First-principles data

Task: estimate the r²SCAN+U result for LiFeGe2O6 [#15].
Answer: unit cell volume 436.0 Å³ and number of formula units Z 4

Q: What does HSE03 give for CaLa2Zn3 [#123]?
A: The volume of the unit cell is 160.2 Å³ and the number of formula units Z is 1.

Task: estimate the r²SCAN+SOC result for ruthenium aluminide [#141].
Answer: conventional cell volume (8 atoms) 110.0 Å³

Q: What does hybrid DFT (HSE06) give for MgHg3S4 [C2/m]?
A: The unit-cell volume is 348.8 Å³ and the number of formula units Z is 2.

Task: estimate the vdW-DF3-opt2 result for InAlGa2As4 [#82].
Answer: unit cell volume 392.5 Å³ and number of formula units Z 2

Task: estimate the DFT (LDA) result for CsLiZnO2 [#119].
Answer: unit-cell volume (10 atoms) 141.3 Å³

Task: estimate the DFT (r2SCAN) result for Sr3Mg3CuCd2 [P-62m].
Answer: cell volume (Z = 1) 262.1 Å³

Task: estimate the DFT (LDA) result for MoWReS5Te [#8].
Answer: unit-cell volume (18 atoms) 329.2 Å³

Task: estimate the SOGGA result for RhPdNi2Ge2 [P4mm].
Answer: unit-cell volume 77.20 Å³ and number of formula units Z 1

Task: estimate the DFT (r2SCAN) result for MoCoRhCu [#119].
Answer: volume of the conventional unit cell (8 atoms) 101.3 Å³

Task: estimate the DFT (r2SCAN) result for NaCaScF6 [#174].
Answer: unit cell volume 99.54 Å³ and number of atoms in the cell 9

Task: estimate the r²SCAN+U result for NiMnO3 [#65].
Answer: cell volume 191.0 Å³, number of formula units Z 4 and volume per atom 9.550 Å³

Task: estimate the DFT-PBEsol result for AuPd3 [#25].
Answer: unit cell volume 60.87 Å³ and number of formula units Z 1

Task: estimate the DFT (r2SCAN) result for Li2CoMnS4 [#82].
Answer: conventional cell volume 311.5 Å³ and number of formula units Z 2

Q: What does PET-MAD-S 1.6 (machine-learned potential) give for YZrCu2 [Amm2]?
A: The conventional cell volume is 156.0 Å³ and the number of atoms in the cell is 8.

Q: What does SevenNet-0 (machine-learned potential) give for Zn2ZrTi2SnO10 [#8]?
A: The unit cell volume (Z = 2) is 410.6 Å³ and the volume per atom is 12.83 Å³.

Q: What does MACE-MPA-0 (machine-learned potential) give for SiNi6Al [P4/mmm]?
A: The unit-cell volume (8 atoms) is 88.31 Å³.

Task: estimate the PET-OMat-S (machine-learned potential) result for Na2MgZnB2N4 [#21].
Answer: unit-cell volume 297.9 Å³ and number of atoms in the cell 20

Task: estimate the DFT-PBE result for MgScO(BO3) [#8].
Answer: unit cell volume 292.6 Å³, number of atoms in the cell 28 and volume per atom 10.45 Å³

Q: What does r²SCAN+rVV10 give for EuHfO3 [#74]?
A: The unit-cell volume (Z = 4) is 268.6 Å³.

Q: What does DFT-PBEsol give for HfMo5N6 [#12]?
A: The unit cell volume (24 atoms) is 241.5 Å³.

Task: estimate the r²SCAN+rVV10 result for HfZrPtSe6 [P3m1].
Answer: unit cell volume (9 atoms) 217.1 Å³

Task: estimate the DFT (r2SCAN) result for BaSr3Si6 [Amm2].
Answer: unit cell volume 507.8 Å³ and number of formula units Z 2

Q: What does DFT (r2SCAN) give for BaSr4Si2Se4 [#11]?
A: The unit cell volume (44 atoms) is 1366 Å³ and the volume per atom is 31.05 Å³.

Task: estimate the hybrid DFT (HSE06) result for Hf5TiSn2 [#139].
Answer: volume of the unit cell (16 atoms) 338.5 Å³ and volume per atom 21.16 Å³

Q: What does DFT-PBEsol give for alpha-gallium oxide [#167]?
A: The unit cell volume (hexagonal axes) is 292.1 Å³ and the number of formula units Z is 6.

Q: What does DFT (r2SCAN) give for TaIrCu2 [#139]?
A: The unit cell volume is 110.2 Å³, the number of atoms in the cell is 8 and the volume per atom is 13.78 Å³.

Task: estimate the DFT (r2SCAN) result for BaTiO3 [Amm2].
Answer: unit-cell volume (10 atoms) 130.3 Å³ and volume per atom 13.03 Å³

Q: What does hybrid DFT (HSE06) give for Fr5HF4 [I4/m]?
A: The unit-cell volume is 614.8 Å³ and the number of atoms in the cell is 20.

Q: What does DFT (r2SCAN) give for CoPtAl5 [#8]?
A: The cell volume (14 atoms) is 198.9 Å³.

Q: What does DFT-PBEsol give for HgSTe4 [#59]?
A: The volume of the conventional unit cell (Z = 2) is 356.1 Å³.

Task: estimate the DFT (r2SCAN) result for Tm2OS2 [#14].
Answer: volume of the unit cell 366.6 Å³ and number of formula units Z 4